Calculated properties

RbAgF2 in R-3m by DFT-LDA => unit cell volume (hexagonal axes, Z = 3) 263.0 Å³
tolovkite (IrSbS) by DFT-LDA => cell volume V (12 atoms) 213.6 Å³
ThSi2-type barium digermanide in I4_1/amd by DFT (PBEsol) => cell volume 327.9 Å³, number of atoms in the cell 12, volume per atom 27.33 Å³
ordered Sn0.25Si0.75O2 in Immm by DFT (PBEsol) => conventional cell volume 214.6 Å³, number of atoms in the cell 24, volume per atom 8.941 Å³
BaTa4S8 in P-1 by r2SCAN+rVV10 => volume of the unit cell (26 atoms) 537.9 Å³, volume per atom 20.69 Å³
SiO2 in P6422 by MACE-MPA-0 (machine-learned potential) => unit-cell volume (Z = 3) 125.9 Å³, volume per atom 13.98 Å³
BaIrNiZn in R3m by MACE-MPA-0 (machine-learned potential) => conventional cell volume (hexagonal axes) 269.9 Å³, number of formula units Z 3, volume per atom 22.49 Å³
SiH in P-3m1 by rev-vdW-DF2 => unit cell volume 64.60 Å³, number of formula units Z 2
InAlP2 in P3m1 by GFN1-xTB (tight binding) => conventional cell volume (4 atoms) 95.25 Å³
BiInTa2Se8 in P2 by PBE+D3(BJ) => volume of the unit cell 297.1 Å³, number of formula units Z 1
GaAlP2 in R3m by PET-MAD-S 1.6 (machine-learned potential) => cell volume V (hexagonal axes) 244.7 Å³, number of formula units Z 3, volume per atom 20.39 Å³
LuHf2TaO8 in P1 by r2SCAN meta-GGA => unit cell volume 138.7 Å³, number of formula units Z 1